Simulation summary

Calculations on BaIrRhO6 (space group P312) (-1% uniaxial strain along [0001]) with PBEsol+DMFT yield an electronic heat capacity coefficient γ of 8.172 mJ/(mol K²).

With PBEsol+DMFT, we obtain for NbMoPt6 (space group P-6m2) an electronic heat capacity coefficient γ of 12.208 mJ/(mol K²).

Calculations on MgCo4Te2Se3 (space group P1) with PBEsol+DMFT yield an electronic heat capacity coefficient γ of 47.27 mJ/(mol K²).

Calculations on CrIrTe (space group Cmcm) (+1.2% shear strain between [010] and [001]) with PBEsol+DMFT yield an electronic heat capacity coefficient γ of 3.426 mJ/(mol K²).